Computed values

r2SCAN+rVV10 predicts that BaLa3S4 in P63/mmc has a volume of the unit cell of 427.2 Å³ and a number of formula units Z of 2.

r2SCAN meta-GGA predicts that Ti₅Sn₃O in P6₃/mcm has a volume of the unit cell of 299.3 Å³ and a number of formula units Z of 2.

PET-OMat-S (machine-learned potential) predicts that Zr₅Te₃S in Cm has a conventional cell volume (18 atoms) of 433.5 Å³.

r2SCAN meta-GGA predicts that SmPd₂Al₃ in P6/mmm has a volume of the unit cell of 106.7 Å³ and a number of atoms in the cell of 6.

MACE-MPA-0 (machine-learned potential) gives Fe3N in P-6m2 a cell volume (Z = 1) of 39.00 Å³.

r2SCAN meta-GGA predicts that RbSrRhF6 in P312 has a unit-cell volume of 155.4 Å³ and a number of formula units Z of 1.

HSE06 hybrid DFT predicts that Tb₂Hf₂O₇ in Ama2 has a volume of the conventional unit cell of 570.2 Å³ and a number of formula units Z of 4.

r2SCAN+rVV10 gives RbAgScF₆ in I4̄m2 a conventional cell volume (Z = 2) of 302.4 Å³ and a volume per atom of 16.80 Å³.

r2SCAN+rVV10 gives KEuHgBi in F-43m a unit cell volume of 513.9 Å³ and a number of formula units Z of 4.

r2SCAN+D3(BJ) gives N₂Se₃O₂ in C2/c a cell volume V (28 atoms) of 506.5 Å³ and a volume per atom of 18.09 Å³.

r2SCAN meta-GGA gives Mn₇OsIr₂Ga₂ in P4̄m2 a conventional cell volume of 166.2 Å³ and a number of formula units Z of 1.

DFT (PBE) predicts that ScIn₂GaN₄ in Cmmm has a unit cell volume of 384.4 Å³ and a number of formula units Z of 4.

DFT (PBE) gives Y₂GeSiO₇ in Pm a volume of the unit cell of 300.5 Å³, a number of atoms in the cell of 22 and a volume per atom of 13.66 Å³.

r2SCAN+rVV10 gives Sc3CuAl3Ge2 in P-62m a cell volume (9 atoms) of 153.4 Å³ and a volume per atom of 17.04 Å³.

DFT (PBEsol) predicts that AgCoPdSn in Pm has a cell volume V (8 atoms) of 123.3 Å³.

PET-OMAD-S (machine-learned potential) gives ordered Sc₂S₀.₅Te₂.₅ in C2/m a unit-cell volume of 524.6 Å³, a number of atoms in the cell of 20 and a volume per atom of 26.23 Å³.

r2SCAN+rVV10 gives PbBi2Se4 in C2/m a cell volume (14 atoms) of 407.4 Å³.

r2SCAN meta-GGA predicts that AgBTe₂ in I4̄2d has a unit cell volume of 388.6 Å³, a number of formula units Z of 4 and a volume per atom of 24.29 Å³.

HSE06 hybrid DFT gives Ba2ZnAl in P4/mmm a unit cell volume of 142.4 Å³ and a number of formula units Z of 1.

WC gives Mg₂Zr₂Zn in I4/mmm a conventional cell volume of 200.3 Å³ and a number of formula units Z of 2.

DFT (PBEsol) gives MgBe₂N₂ in P3̄m1 a volume of the conventional unit cell of 37.92 Å³ and a number of formula units Z of 1.

r2SCAN meta-GGA gives La6YIn5 in Cmmm a cell volume V (Z = 2) of 759.8 Å³.

PET-OMAD-S (machine-learned potential) predicts that Au₂Ag in Cmcm has a cell volume (Z = 4) of 202.0 Å³ and a volume per atom of 16.84 Å³.

r2SCAN meta-GGA predicts that Sc₃CoAl₃Ge₂ in P6̄2m has a unit cell volume (9 atoms) of 151.0 Å³ and a volume per atom of 16.78 Å³.

optB88-vdW gives GaS in R3̄m a unit-cell volume (hexagonal axes, 12 atoms) of 267.5 Å³.

MACE-MPA-0 (machine-learned potential) gives CsCu₂P in I4₁/amd a unit cell volume (Z = 4) of 492.6 Å³.

r2SCAN+rVV10 gives C2H12CuN8O8 in C2/c a cell volume V (Z = 4) of 1079 Å³.

DFT (PBE) gives aragonite (CaCO₃) a unit cell volume of 233.6 Å³ and a number of atoms in the cell of 20.

MACE-MPA-0 (machine-learned potential) predicts that TaTi₃Co₁₂ in Immm (remark: doubtful: it relaxed to a cell whose proportions differ from the given one's by over 8%) has a volume of the conventional unit cell of 384.4 Å³ and a number of atoms in the cell of 32.

r2SCAN meta-GGA predicts that SrScAg2Ga2 in P-3m1 has a unit cell volume (Z = 1) of 132.9 Å³.

r2SCAN+SOC gives Al₂Ga₂N₃As in Cm a unit cell volume (16 atoms) of 213.5 Å³ and a volume per atom of 13.35 Å³.

rev-vdW-DF2 gives CuIn₂AlO₅ in P3m1 a volume of the unit cell (Z = 1) of 109.6 Å³.